Simulation summary

According to EAM (force field), Mg4PdAl in I422 has a volume of the unit cell (Z = 2) of 247.0 Å³ and a volume per atom of 20.58 Å³.
At the DFT-r2SCAN level, Ag3BiCl6 in C2/m shows a volume of the unit cell (40 atoms) of 1018 Å³.
According to DFT-HSE06, SrScAgTe3 in Cmcm has a volume of the unit cell of 700.9 Å³ and a number of atoms in the cell of 24.
According to r2SCAN+rVV10, Hf5S6Se4 in C2/m has a volume of the unit cell of 708.9 Å³ and a number of formula units Z of 2.
At the DFT-PBE level, MgZnF4 in Cmmm shows a volume of the unit cell of 143.5 Å³ and a number of formula units Z of 2.
According to MACE-MPA-0 (machine-learned potential), Ni2GeSi in Pmn21 has a volume of the unit cell of 102.8 Å³ and a number of formula units Z of 2.
At the DFT-r2SCAN level, gray tin (tin) shows a volume of the unit cell (8 atoms) of 283.1 Å³ and a volume per atom of 35.39 Å³.
According to PET-OMAD-S (machine-learned potential), L12 PdPt3 has a volume of the unit cell of 59.34 Å³ and a number of atoms in the cell of 4.
At the MACE-MPA-0 (machine-learned potential) level, Sr8RuIr3 in Pm-3m shows a volume of the unit cell of 396.8 Å³ and a number of atoms in the cell of 12.
According to DFT-r2SCAN, hexagonal barium iodide has a volume of the unit cell of 384.6 Å³, a number of formula units Z of 3 and a volume per atom of 42.73 Å³.
At the DFT-HSE06 level, Rb2CoO3 in Cmme shows a volume of the unit cell (Z = 4) of 487.0 Å³.
According to DFT-r2SCAN, LiFeCr4S8 in F-43m has a volume of the unit cell (56 atoms) of 996.8 Å³ and a volume per atom of 17.80 Å³.